Simulation summary

Compound  Symmetry  Method  DFT (RPBE) adsorption energy for H* [eV]
Ca₂Ga₃(0 1 0)  Cmcm  RPBE  -0.02